Computed values

SrAuBi in P-6m2, No. 187
functional: PBEsol
density of states within about 0.2 eV of the Fermi level: 0.315 states/eV per atom
mean Fermi velocity: 3.991 10⁵ m/s
shear modulus (Hill average): 19.68 GPa
Young's modulus (Hill average): 51.83 GPa
elastic constant C11: 108.9 GPa
elastic constant C12: 68.60 GPa

Y3Ni2Cu in P4/mmm, No. 123
functional: PBEsol
density of states within about 0.2 eV of the Fermi level: 0.698 states/eV per atom
shear modulus (Hill average): 37.63 GPa
Young's modulus (Hill average): 98.81 GPa
elastic constant C11: 141.7 GPa
elastic constant C12: 65.46 GPa
elastic constant C13: 57.84 GPa

CuO (cupric oxide) in R3m, No. 160
functional: r2SCAN
density of states within about 0.2 eV of the Fermi level: 1.148 states/eV per atom

ordered HgS0.75Se0.25 in I4/mmm, No. 139, lattice fixed to that of Cd4S3Se
functional: HSE06
density of states within about 0.2 eV of the Fermi level: 0.335 states/eV per atom

Hf2InN in R3m, (11-20) surface, 9.6 Å film
functional: HSE06
density of states within about 0.2 eV of the Fermi level: 0.381 states/eV per atom

La2Sc2Ge2N in I4/mmm, No. 139
functional: rSCAN
density of states within about 0.2 eV of the Fermi level: 0.806 states/eV per atom

TiRh2Ni in P4/mmm
functional: HSE06
density of states within about 0.2 eV of the Fermi level: 0.574 states/eV per atom
mean Fermi velocity: 4.671 10⁵ m/s

MnZn2CoSe4 in P-42m, No. 111, uniaxially strained by +1.5% along [001], zero transverse strain
functional: AM05
density of states within about 0.2 eV of the Fermi level: 0.751 states/eV per atom
spin polarisation near the Fermi level: -11.27 %
largest spin moment on one atom: 3.987 μB

PdO2F5 in P1, No. 1, P = 1.5 GPa
functional: r2SCAN+D3(BJ)
density of states within about 0.2 eV of the Fermi level: 0.681 states/eV per atom

Hf3Se2 in I4/mmm, No. 139
functional: r2SCAN
density of states within about 0.2 eV of the Fermi level: 0.290 states/eV per atom

HfTiSi in I4/mmm, No. 139
functional: PBEsol
density of states within about 0.2 eV of the Fermi level: 0.845 states/eV per atom
shear modulus (Hill average): 71.86 GPa
Young's modulus (Hill average): 185.0 GPa
Drude plasma energy (mean over directions): 4.075 eV
Drude plasma energy (in the basal plane): 4.118 eV
Drude plasma energy (along c): 3.988 eV

BaAl2NbO6 in I-42m
functional: BLYP
density of states within about 0.2 eV of the Fermi level: 0.591 states/eV per atom

Ru2Al3 in I4/mmm, No. 139
functional: revTPSS
density of states within about 0.2 eV of the Fermi level: 0.253 states/eV per atom

ScRhAu2 in P4/mmm, No. 123, under uniaxial strain of +3% in the [110] direction
functional: mBEEF
density of states within about 0.2 eV of the Fermi level: 0.129 states/eV per atom
energy relative to the unstrained cell: 4.781 meV/atom
uniaxial stress, positive in tension: 3.249 GPa

V5Ru4Ir in P4/mmm, No. 123
functional: PBEsol
density of states within about 0.2 eV of the Fermi level: 1.381 states/eV per atom

Ti2InN in R3m
functional: r2SCAN
density of states within about 0.2 eV of the Fermi level: 0.551 states/eV per atom
mean Fermi velocity: 2.902 10⁵ m/s

ordered Ti2Mo0.5W0.5Ni in P4/mmm, No. 123
functional: r2SCAN
density of states within about 0.2 eV of the Fermi level: 0.884 states/eV per atom
shear modulus (Hill average): 55.77 GPa
Young's modulus (Hill average): 151.3 GPa
elastic constant C11: 263.3 GPa
elastic constant C12: 160.3 GPa
elastic constant C13: 113.1 GPa

WRu3Co2 in P-6m2, No. 187
functional: LDA
density of states within about 0.2 eV of the Fermi level: 1.155 states/eV per atom
spin polarisation near the Fermi level: 0.98 %
largest spin moment on one atom: 1.035 μB

Sc3Ag2Al in P-3m1
functional: LDA
density of states within about 0.2 eV of the Fermi level: 0.793 states/eV per atom

CaCu2Al in P63/mmc, No. 194, lattice fixed to that of BaCu2Al
functional: PBEsol
density of states within about 0.2 eV of the Fermi level: 0.472 states/eV per atom

V5MnFe4 in P4/mmm, No. 123
functional: WC
density of states within about 0.2 eV of the Fermi level: 1.091 states/eV per atom
spin polarisation near the Fermi level: 49.80 %
largest spin moment on one atom: 1.463 μB

MgHf4N5 in Immm, on the lattice of MgTi4N5
functional: HSE06
density of states within about 0.2 eV of the Fermi level: 0.152 states/eV per atom

V2MoN3 in R32, No. 155
functional: PBEsol
density of states within about 0.2 eV of the Fermi level: 0.403 states/eV per atom
shear modulus (Hill average): 262.4 GPa
Young's modulus (Hill average): 636.5 GPa
elastic constant C11: 690.8 GPa
elastic constant C12: 181.6 GPa
elastic constant C13: 175.1 GPa

SrPt4Ag in F-43m, No. 216, lattice fixed to that of CaPt4Ag
functional: SCAN
density of states within about 0.2 eV of the Fermi level: 0.556 states/eV per atom